Compound  Space group  Theory  Poisson's ratio (Hill average)
Ca3AlO  No. 221  PBEsol  0.293